DFT results

- Ba4ZrAs4 (P-43n): the study of doping limits (r2SCAN+rVV10, against HSE06's band edges) n-type doping limit below the conduction band minimum -0.04 eV, p-type doping limit relative to the valence band maximum 0.07 eV
- tetragonal ZnCd3Se4 (I-42m, tetragonal): the study of doping limits (r2SCAN+rVV10, against HSE06's band edges) n-type doping limit below the conduction band minimum -0.72 eV, p-type doping limit relative to the valence band maximum -0.22 eV
- orthorhombic ZnBa2S3 (Pnma, orthorhombic): the study of doping limits (r2SCAN, against HSE06's band edges) n-type doping limit below the conduction band minimum 0.21 eV, p-type doping limit relative to the valence band maximum 0.20 eV
- HgCd2S3 (Cc): the study of doping limits (r2SCAN+rVV10, against HSE06's band edges) n-type doping limit below the conduction band minimum -0.50 eV, p-type doping limit relative to the valence band maximum 0.18 eV, minimum of the electron and hole doping limits -0.50 eV
- orthorhombic Y2TeSe2 (Immm, orthorhombic): the study of doping limits (r2SCAN+rVV10, against HSE06's band edges) n-type doping limit below the conduction band minimum -0.57 eV, p-type doping limit relative to the valence band maximum 0.59 eV, larger of the n-type and p-type doping limits 0.59 eV
- orthorhombic Ag2K2GeSe4 (Fddd, orthorhombic): the study of doping limits (r2SCAN+rVV10, against HSE06's band edges) n-type doping limit below the conduction band minimum 0.57 eV
- monoclinic SnCdCu2Se2S2 (C2, monoclinic): the study of doping limits (r2SCAN+rVV10, against HSE06's band edges) n-type doping limit below the conduction band minimum 0.24 eV, p-type doping limit relative to the valence band maximum 0.07 eV
- tetragonal Ga3CuAs2Te2 (P-4m2, tetragonal): the study of doping limits (r2SCAN, against HSE06's band edges) n-type doping limit below the conduction band minimum 0.24 eV, p-type doping limit relative to the valence band maximum -0.38 eV, minimum of the electron and hole doping limits -0.38 eV